DFT results

Mo2Ag2NiAl3 (P4mm)
functional: PET-OMat-S (machine-learned potential)
conventional cell volume (Z = 1): 122.3 Å³

orthorhombic MoPAs (No. 36)
functional: PBE
conventional cell volume (Z = 4): 191.7 Å³
volume per atom: 15.98 Å³

half-Heusler YPdBi (F-43m)
functional: PBEsol
conventional cell volume (Z = 4): 291.4 Å³

orthorhombic germanium monotelluride (No. 62)
functional: optB88-vdW
conventional cell volume: 224.6 Å³
number of atoms in the cell: 8
volume per atom: 28.07 Å³

monoclinic palladium diselenide (No. 12)
functional: r²SCAN
conventional cell volume (Z = 2): 122.9 Å³
volume per atom: 20.49 Å³

hexagonal LiBaBi (No. 187)
functional: PBEsol
conventional cell volume: 97.95 Å³
number of formula units Z: 1

indium(III) antimonide
functional: PBE+D3
conventional cell volume (8 atoms): 288.0 Å³
volume per atom: 36.00 Å³

SnTaS3 (P-1)
functional: r²SCAN+rVV10
conventional cell volume (60 atoms): 1328 Å³

monoclinic Cs2CoMoCl6 (No. 13)
functional: r²SCAN+U+rVV10
conventional cell volume (Z = 2): 558.8 Å³
volume per atom: 27.94 Å³

CuPt-ordered In2PAs
functional: GFN1-xTB (tight binding)
conventional cell volume (hexagonal axes, 12 atoms): 326.9 Å³

monoclinic Rb2K2V2O7 (No. 12)
functional: r²SCAN
conventional cell volume (26 atoms): 470.6 Å³

anti-CdCl2-type caesium oxide (No. 166)
functional: PBE+D3
conventional cell volume (hexagonal axes, Z = 3): 317.9 Å³
volume per atom: 35.32 Å³